DFT results

Within r2SCAN, tetragonal Zr$_4$TaN$_4$ (I4/m) is found to have an energy above hull of 73 meV/atom, a cohesive energy of 7.21 eV/atom, a states at Fermi level of 0.28 per eV per atom, an unenhanced Sommerfeld coefficient of 6.03 mJ/(mol K²), a density of 8.58 g/cm³ and a formation energy with spin-orbit coupling of -1.662 eV/atom.
Within r2SCAN, monoclinic Ca$_3$Ge$_2$Si$_2$ (C2/m) is found to have an energy above hull of 40 meV/atom, a cohesive energy of 3.91 eV/atom, a states at Fermi level of 0.25 per eV per atom, an unenhanced Sommerfeld coefficient of 4.06 mJ/(mol K²) and a density of 3.29 g/cm³.
rhombohedral RbPbCo$_2$Br$_8$ (R$\bar{3}$) was studied in r2SCAN+U+rVV10, where its energy above hull equals 97 meV/atom, its states at Fermi level equals 0.61 per eV per atom, its unenhanced Sommerfeld coefficient equals 17.3 mJ/(mol K²), its density equals 4.60 g/cm³ and its formation energy with spin-orbit coupling equals -0.838 eV/atom.
Within r2SCAN, rhombohedral RhCu$_2$Sn$_4$ (R$\bar{3}$m) is found to have an energy above hull of 79 meV/atom, a cohesive energy of 3.85 eV/atom, a states at Fermi level of 0.37 per eV per atom, an unenhanced Sommerfeld coefficient of 6.02 mJ/(mol K²), a density of 8.34 g/cm³ and a formation energy with spin-orbit coupling of -0.093 eV/atom.
CoNiZn6 (I4/mmm) was studied in r2SCAN, where its energy above hull equals 82 meV/atom, its cohesive energy equals 2.34 eV/atom, its states at Fermi level equals 0.29 per eV per atom, its unenhanced Sommerfeld coefficient equals 5.44 mJ/(mol K²) and its density equals 8.21 g/cm³.
Sr6P3O (Cmc21) was studied in r2SCAN+rVV10, where its energy above hull equals 93 meV/atom, its cohesive energy equals 4.01 eV/atom, its states at Fermi level equals 0.23 per eV per atom, its unenhanced Sommerfeld coefficient equals 5.5 mJ/(mol K²) and its density equals 3.42 g/cm³.
Within r2SCAN, tetragonal Co$_4$Cu (I4/m) is found to have an energy above hull of 90 meV/atom, a cohesive energy of 4.47 eV/atom, a states at Fermi level of 0.79 per eV per atom, an unenhanced Sommerfeld coefficient of 9.35 mJ/(mol K²) and a density of 9.11 g/cm³.
tetragonal MoPd$_6$Sn (P4/mmm) was studied in r2SCAN, where its energy above hull equals 66 meV/atom, its cohesive energy equals 4.41 eV/atom, its states at Fermi level equals 0.55 per eV per atom, its unenhanced Sommerfeld coefficient equals 10.32 mJ/(mol K²), its density equals 11.41 g/cm³ and its formation energy with spin-orbit coupling equals -0.223 eV/atom.
Within r2SCAN, orthorhombic Sc$_2$Te (Pnma) is found to have an energy above hull of 0.0 meV/atom, a cohesive energy of 4.37 eV/atom, a states at Fermi level of 0.80 per eV per atom, an unenhanced Sommerfeld coefficient of 5.67 mJ/(mol K²), a density of 5.08 g/cm³ and a formation energy with spin-orbit coupling of -0.917 eV/atom.
Within r2SCAN, Rh2TiGe (I4/mmm) is found to have an energy above hull of 0.0 meV/atom, a cohesive energy of 5.69 eV/atom, a states at Fermi level of 0.28 per eV per atom, an unenhanced Sommerfeld coefficient of 2.64 mJ/(mol K²) and a density of 9.62 g/cm³.
Within r2SCAN+rVV10, monoclinic Bi$_2$CrSe$_4$ (C2/m) is found to have an energy above hull of 59 meV/atom, a cohesive energy of 3.31 eV/atom, a states at Fermi level of 0.15 per eV per atom, an unenhanced Sommerfeld coefficient of 2.45 mJ/(mol K²), a density of 7.21 g/cm³ and a formation energy with spin-orbit coupling of -0.440 eV/atom.
tetragonal Ca$_3$Au$_2$ (P4/mbm) was studied in r2SCAN, where its energy above hull equals 14 meV/atom, its cohesive energy equals 3.35 eV/atom, its states at Fermi level equals 0.68 per eV per atom, its unenhanced Sommerfeld coefficient equals 8.00 mJ/(mol K²), its density equals 6.33 g/cm³ and its formation energy with spin-orbit coupling equals -0.741 eV/atom.
Within r2SCAN, orthorhombic Ti$_3$SiN (Cmcm) is found to have an energy above hull of 0.0 meV/atom, a cohesive energy of 5.99 eV/atom, a states at Fermi level of 0.46 per eV per atom, an unenhanced Sommerfeld coefficient of 5.45 mJ/(mol K²) and a density of 4.74 g/cm³.
Within r2SCAN, hexagonal Ag$_6$AuIn (P$\bar{6}$m2) is found to have an energy above hull of 20 meV/atom, a cohesive energy of 2.93 eV/atom, a states at Fermi level of 0.23 per eV per atom, an unenhanced Sommerfeld coefficient of 4.32 mJ/(mol K²), a density of 11.18 g/cm³ and a formation energy with spin-orbit coupling of -0.053 eV/atom.
filled skutterudite LaFe4As12 (Im-3) was studied in r2SCAN, where its energy above hull equals 0.0 meV/atom, its cohesive energy equals 3.69 eV/atom, its states at Fermi level equals 0.41 per eV per atom, its unenhanced Sommerfeld coefficient equals 16.5 mJ/(mol K²) and its density equals 7.31 g/cm³. In the lab, it shows a Sommerfeld coefficient of 134 mJ/(mol K²) (from fit above the magnetic ordering temperature, specific heat).
Within r2SCAN, NbPd2Zn3 (P4/mmm) is found to have an energy above hull of 50 meV/atom, a cohesive energy of 3.59 eV/atom, a states at Fermi level of 0.28 per eV per atom, an unenhanced Sommerfeld coefficient of 3.96 mJ/(mol K²) and a density of 9.52 g/cm³.
monoclinic Nb$_5$V (C2/m) was studied in r2SCAN, where its energy above hull equals 37 meV/atom, its cohesive energy equals 6.12 eV/atom, its states at Fermi level equals 1.18 per eV per atom, its unenhanced Sommerfeld coefficient equals 16.68 mJ/(mol K²) and its density equals 8.17 g/cm³.
Within r2SCAN+U, Ca3YV4O12 (Pm) is found to have an energy above hull of 1 meV/atom, a states at Fermi level of 0.09 per eV per atom, an unenhanced Sommerfeld coefficient of 4.4 mJ/(mol K²) and a density of 4.63 g/cm³.
Within r2SCAN, tetragonal Ca$_3$YGa$_4$ (P4/mmm) is found to have an energy above hull of 69 meV/atom, a cohesive energy of 3.24 eV/atom, a states at Fermi level of 0.47 per eV per atom, an unenhanced Sommerfeld coefficient of 8.96 mJ/(mol K²) and a density of 4.25 g/cm³.
hexagonal GdHg$_3$ (P6$_3$/mmc) was studied in r2SCAN, where its energy above hull equals 0.0 meV/atom, its cohesive energy equals 1.76 eV/atom, its states at Fermi level equals 0.48 per eV per atom, its unenhanced Sommerfeld coefficient equals 4.56 mJ/(mol K²), its density equals 13.23 g/cm³ and its formation energy with spin-orbit coupling equals -0.467 eV/atom.
CaRh2GeSi (I4mm) was studied in r2SCAN, where its energy above hull equals 0.0 meV/atom, its cohesive energy equals 5.26 eV/atom, its states at Fermi level equals 0.27 per eV per atom, its unenhanced Sommerfeld coefficient equals 3.25 mJ/(mol K²) and its density equals 6.69 g/cm³.
monoclinic Ba$_2$Ni$_2$Al (C2/c) was studied in r2SCAN, where its energy above hull equals 229 meV/atom, its cohesive energy equals 3.47 eV/atom, its states at Fermi level equals 0.55 per eV per atom, its unenhanced Sommerfeld coefficient equals 6.55 mJ/(mol K²) and its density equals 5.32 g/cm³.
rhombohedral Ti$_{13}$Co$_8$Al$_9$ (R3m) was studied in r2SCAN, where its energy above hull equals 0.0 meV/atom, its cohesive energy equals 4.86 eV/atom, its states at Fermi level equals 0.31 per eV per atom, its unenhanced Sommerfeld coefficient equals 21.6 mJ/(mol K²) and its density equals 5.25 g/cm³.
Within r2SCAN+rVV10, cubic MgAgSb (F$\bar{4}$3m) is found to have an energy above hull of 20 meV/atom, a cohesive energy of 2.85 eV/atom, a states at Fermi level of 0.12 per eV per atom, an unenhanced Sommerfeld coefficient of 0.87 mJ/(mol K²), a density of 6.19 g/cm³ and a formation energy with spin-orbit coupling of -0.254 eV/atom.
Ti3MnRu4 (P4/mmm) was studied in r2SCAN, where its energy above hull equals 10 meV/atom, its cohesive energy equals 5.96 eV/atom, its states at Fermi level equals 0.45 per eV per atom, its unenhanced Sommerfeld coefficient equals 8.56 mJ/(mol K²) and its density equals 8.77 g/cm³.
tetragonal V$_2$NiRh (P4/mmm) was studied in r2SCAN, where its energy above hull equals 36 meV/atom, its cohesive energy equals 5.17 eV/atom, its states at Fermi level equals 0.90 per eV per atom, its unenhanced Sommerfeld coefficient equals 8.52 mJ/(mol K²) and its density equals 8.75 g/cm³.
Within r2SCAN, tetragonal AgSbSeS (P4/mmm) is found to have an energy above hull of 116 meV/atom, a cohesive energy of 2.86 eV/atom, a states at Fermi level of 0.23 per eV per atom, an unenhanced Sommerfeld coefficient of 2.12 mJ/(mol K²), a density of 6.38 g/cm³ and a formation energy with spin-orbit coupling of -0.133 eV/atom.
Within r2SCAN, orthorhombic ZrAg$_3$ (Pmmn) is found to have an energy above hull of 36 meV/atom, a cohesive energy of 3.60 eV/atom, a states at Fermi level of 0.65 per eV per atom, an unenhanced Sommerfeld coefficient of 6.12 mJ/(mol K²) and a density of 9.43 g/cm³.
tetragonal Zr$_2$AuSb$_3$ (P$\bar{4}$m2) was studied in r2SCAN, where its energy above hull equals 21 meV/atom, its cohesive energy equals 4.36 eV/atom, its states at Fermi level equals 0.49 per eV per atom, its unenhanced Sommerfeld coefficient equals 6.90 mJ/(mol K²), its density equals 8.91 g/cm³ and its formation energy with spin-orbit coupling equals -0.619 eV/atom.
monoclinic Ca$_2$Co$_3$Ge$_5$ (C2/c) was studied in r2SCAN, where its energy above hull equals 30 meV/atom, its cohesive energy equals 4.13 eV/atom, its states at Fermi level equals 0.34 per eV per atom, its unenhanced Sommerfeld coefficient equals 7.9 mJ/(mol K²) and its density equals 6.30 g/cm³.
Y3Mg3RhCuAg (P-6) was studied in r2SCAN, where its energy above hull equals 0.0 meV/atom, its cohesive energy equals 3.70 eV/atom, its states at Fermi level equals 0.88 per eV per atom, its unenhanced Sommerfeld coefficient equals 18.72 mJ/(mol K²) and its density equals 5.18 g/cm³.
Within r2SCAN, La4Pd12Ga (Im-3m) is found to have an energy above hull of 0.0 meV/atom, a cohesive energy of 4.85 eV/atom, a states at Fermi level of 0.24 per eV per atom, an unenhanced Sommerfeld coefficient of 9.7 mJ/(mol K²) and a density of 9.93 g/cm³.